First-principles data

r2SCAN gives Bi₂DyO₄Br in P4/mmm, no. 123 (calculated at 300 K) a median speed of the phonons responsible for heat conduction along the hardest heat-flow direction of 1.5 km s⁻¹ and a median lifetime of the phonons responsible for heat conduction along the hardest heat-flow direction of 47 ps.